First-principles data

- Zr3Ta3Sb2 in #25: PET-OMat-S (machine-learned potential) unit cell volume (Z = 1) 163.3 Å³
- Si6Ge3CSn2 in P1: PET-MAD-S 1.6 (machine-learned potential) unit cell volume 248.2 Å³, number of formula units Z 1
- Ba3Sr5Ti8O24 in P4/mmm: r²SCAN cell volume V 489.2 Å³, number of formula units Z 1
- NbMnIrAl in F-43m: GGA-PBEsol volume of the conventional unit cell 222.1 Å³, number of atoms in the cell 16
- Zn3CdTe3S in #38: Stillinger-Weber (force field) unit cell volume 438.5 Å³, number of formula units Z 2
- Al2CuAg2 in #139: HSE unit cell volume 158.3 Å³, number of formula units Z 2
- FeSc2C2 in #12: r²SCAN cell volume 266.6 Å³, number of formula units Z 4
- Al2ZnSe2S2 in #5: r²SCAN+rVV10 unit cell volume 309.8 Å³, number of formula units Z 2
- Zn2CuCd in #123: GGA-PBEsol conventional cell volume (Z = 1) 58.74 Å³
- C2H6P10S2 in P-1: PBEsol+D3(BJ) unit cell volume 270.5 Å³, number of formula units Z 1, volume per atom 13.52 Å³
- VCu3S3Se in #160: GGA-PBEsol cell volume (hexagonal axes) 462.7 Å³, number of formula units Z 3
- GaAgTe2 in #156: GGA-PBEsol volume of the unit cell 121.3 Å³, number of formula units Z 1
- Zr2HfO6 in #5: GGA-PBE conventional cell volume (Z = 2) 455.3 Å³
- MoSb2 in Pnnm: GGA-PBEsol volume of the unit cell 137.8 Å³, number of formula units Z 2
- SnSiS2Se2 in #12: r²SCAN+D3(BJ) unit cell volume (12 atoms) 271.9 Å³
- Zr2SrCaO6 in #38: MACE-MPA-0 (machine-learned potential) unit-cell volume (20 atoms) 297.1 Å³